Simulation summary

When Ba3Mg4Ag2 in C2/m is calculated with DFT-r2SCAN, the hull distance is 84 meV atom⁻¹, the cohesive energy (E_coh) is 2.17 eV per atom, the total DOS at the Fermi energy is 0.91 per eV per atom, the γ_band is 19.26 mJ/(mol K²) and the calculated density is 3.96 g/cm^3.
We ran DFT-r2SCAN on Ni₃B in Pnma, No. 62 and found that its hull distance is 0.0 meV atom⁻¹, its cohesive energy (E_coh) is 5.28 eV per atom, its total DOS at the Fermi energy is 0.65 per eV per atom, its γ_band is 6.12 mJ/(mol K²) and its calculated density is 8.48 g/cm^3. When it is measured, the Sommerfeld coefficient is 11.2 mJ/(mol K²) (single crystal) and the density is 8.17 g/cm³ (298 K).
We ran DFT-r2SCAN on Dy₂O₂(CN₂) in P3̄m1, No. 164 and found that its vibrational contribution to the entropy at 50 K is 9.8 J/(mol K), its vibrational contribution to the entropy at 100 K is 36.4 J/(mol K), its vibrational contribution to the entropy at 200 K is 92.4 J/(mol K), its vibrational contribution to the entropy at 298 K is 137.9 J/(mol K), its vibrational contribution to the entropy at 600 K is 237.3 J/(mol K) and its vibrational contribution to the entropy at 1000 K is 318.5 J/(mol K).
We ran r2SCAN+U on NiIr₂F₉ in P321, No. 150 and found that its hull distance is 56 meV atom⁻¹, its total DOS at the Fermi energy is 0.28 per eV per atom, its γ_band is 8.0 mJ/(mol K²), its calculated density is 6.64 g/cm^3 and its E_form (SOC) is -1.773 eV per atom.
When Re₂IrNi₃Ga₂ in P4̄m2, No. 115 is calculated with PBEsol+DMFT, the γ is 16.968 mJ/(mol K²).
When B2 ScAl in Pm-3m is calculated with DFT-r2SCAN, the hull distance is 6 meV atom⁻¹, the cohesive energy (E_coh) is 4.28 eV per atom, the total DOS at the Fermi energy is 0.36 per eV per atom, the γ_band is 1.70 mJ/(mol K²) and the calculated density is 3.12 g/cm^3.
We ran DFT-r2SCAN on La₂IrSn in P2₁/m, No. 11 and found that its hull distance is 49 meV atom⁻¹, its cohesive energy (E_coh) is 5.39 eV per atom, its total DOS at the Fermi energy is 0.74 per eV per atom, its γ_band is 6.96 mJ/(mol K²), its calculated density is 8.46 g/cm^3 and its E_form (SOC) is -0.819 eV per atom.
When ScTi₂VO₆ in P1, No. 1 is calculated with r2SCAN+U, the vibrational contribution to the entropy at 50 K is 4 J/(mol K), the vibrational contribution to the entropy at 100 K is 26 J/(mol K), the vibrational contribution to the entropy at 200 K is 96 J/(mol K), the vibrational contribution to the entropy at 298 K is 163 J/(mol K), the vibrational contribution to the entropy at 600 K is 313 J/(mol K) and the vibrational contribution to the entropy at 1000 K is 434 J/(mol K).